[r2SCAN] Zn2Mg9Ba3 (Immm): nearest neighbours (Mg–Zn) = 2.87 Å, nearest neighbours (Mg–Mg) = 2.95 Å, nearest neighbours (Ba–Mg) = 3.64 Å
[r2SCAN+U+rVV10] K3AgMn2Cl8 (P-3m1): nearest neighbours (Mn–Cl) = 2.29 Å, nearest neighbours (Ag–Cl) = 2.67 Å, nearest neighbours (K–Cl) = 2.95 Å
[r2SCAN] Ti5Ru4In (P4/mmm): nearest neighbours (Ti–Ru) = 2.64 Å, nearest neighbours (Ti–In) = 2.97 Å
[r2SCAN] YNiBC (P4/nmm): nearest neighbours (B–C) = 1.49 Å, nearest neighbours (Ni–B) = 2.09 Å, nearest neighbours (Y–C) = 2.44 Å
[r2SCAN] CrYb2H6 (Fm-3m): nearest neighbours (Cr–H) = 1.71 Å, nearest neighbours (Yb–H) = 2.49 Å
[r2SCAN+rVV10] Rb2Pu3S6 (C2/m): nearest neighbours (Pu–S) = 2.74 Å, nearest neighbours (Rb–S) = 3.35 Å
[r2SCAN] Cu2Ir (C2/m): nearest neighbours (Cu–Cu) = 2.48 Å, nearest neighbours (Ir–Ir) = 2.55 Å
[r2SCAN] Ni8FeS8 (Fm-3m): nearest neighbours (Ni–S) = 2.14 Å, nearest neighbours (Fe–S) = 2.42 Å
[r2SCAN] PdNiV (Pmmn): nearest neighbours (V–Ni) = 2.40 Å, nearest neighbours (V–Pd) = 2.61 Å
[r2SCAN+U] MnV3P6O24 (P1): nearest neighbours (P–O) = 1.51 Å, nearest neighbours (V–O) = 1.81 Å, nearest neighbours (Mn–O) = 1.87 Å
[r2SCAN] TiHf3N (C2/m): nearest neighbours (Ti–N) = 2.05 Å, nearest neighbours (Hf–N) = 2.18 Å
[r2SCAN] PtFe5 (Cmmm): nearest neighbours (Fe–Fe) = 2.42 Å, nearest neighbours (Fe–Pt) = 2.55 Å
[r2SCAN] BaGe7N10 (Pc): nearest neighbours (Ge–N) = 1.78 Å, nearest neighbours (Ba–N) = 2.84 Å
[r2SCAN] IrYLaGe2 (C2/m): nearest neighbours (Ir–Ge) = 2.48 Å, nearest neighbours (Y–Ir) = 2.92 Å, nearest neighbours (La–Ge) = 3.13 Å
[r2SCAN] Pt4NiMn3 (I4/mmm): nearest neighbours (Mn–Pt) = 2.68 Å, nearest neighbours (Ni–Pt) = 2.68 Å
[r2SCAN] CuZrMg (P-62m): nearest neighbours (Mg–Cu) = 2.56 Å, nearest neighbours (Zr–Cu) = 2.83 Å